Computed values

r2SCAN+rVV10 gives orthorhombic AgCl3Na2 (space group Immm, no. 71) ((001) in-plane biaxial strain of -2%) an atomic volume of 21 Å3/atom.